Calculated properties

Compound & Space group & Method & Vibrational entropy at 50 K [J/(mol K)] & Vibrational entropy at 100 K [J/(mol K)] & Vibrational entropy at 200 K [J/(mol K)] & Vibrational entropy at 298 K [J/(mol K)] & Vibrational entropy at 600 K [J/(mol K)] & Vibrational entropy at 1000 K [J/(mol K)] & experiment \\
\hline
calcium tantalum oxide Ca$_4$Ta$_6$O$_{19}$ & I23 & r²SCAN & 67 & 186 & 423 & 624 & 1058 & 1409 & - \\
TaPtAl intermetallic & F-43m & r²SCAN & 6.9 & 27.0 & 63.6 & 90.0 & 139.8 & 177.6 & - \\
BaGe2As2 & P42mc & r²SCAN+rVV10 & 28.5 & 75.0 & 144.5 & 190.5 & 275.5 & 338.5 & - \\
LiPdGaF6 & P-31c & r²SCAN & 11.7 & 47.7 & 128.7 & 197.1 & 339.3 & 450.0 & - \\
PrCd3P3 & P63/mmc & r²SCAN & 44.8 & 107.1 & 200.2 & 263.2 & 380.8 & 469.7 & - \\
barium platinum germanide BaPtGe & P2$_1$3 & r²SCAN & 22.5 & 55.8 & 100.5 & 129.0 & 180.3 & 218.4 & - \\
Pb2NdAl3O8 & Pn-3m & r²SCAN & 41 & 105 & 223 & 318 & 524 & 692 & - \\
nickel zinc silicide Ni$_2$Zn$_3$Si & Fd-3m & r²SCAN & 15.6 & 58.8 & 134.4 & 187.2 & 287.4 & 363.0 & - \\
FeAlO(PO$_4$) & P2$_1$/c & r²SCAN+U & 7.2 & 29.6 & 80.8 & 126.4 & 232.8 & 325.6 & - \\
ordered Cd$_{0.5}$Zn$_{0.5}$Te & R3m & r²SCAN+rVV10 & 18.2 & 40.4 & 70.6 & 89.6 & 123.8 & 149.2 & - \\
tin fluoride SnF$_4$ & I4/mmm & r²SCAN+rVV10 & 9.5 & 36.0 & 85.5 & 124.0 & 202.0 & 263.5 & standard entropy 115 J/(mol K) (298.15 K) \\
Co2(OH)3Cl & C2/m & r²SCAN+U & 10.8 & 39.6 & 101.7 & 153.9 & 270.0 & 366.3 & - \\
tr6-CaSi$_2$ & - & r²SCAN & 3.6 & 18.3 & 50.1 & 74.7 & 123.3 & 160.8 & - \\
lanthanum yttrium sulfide LaYS$_3$ & Pnma & r²SCAN & 13.0 & 48.0 & 111.5 & 156.0 & 240.0 & 303.0 & - \\
CsNH2SO3 & P21/c & r²SCAN & 30.4 & 69.6 & 123.2 & 164.8 & 257.6 & 340.0 & - \\
GeAs$_4$Se$_8$ & F-43m & r²SCAN+rVV10 & 86 & 216 & 403 & 524 & 746 & 910 & - \\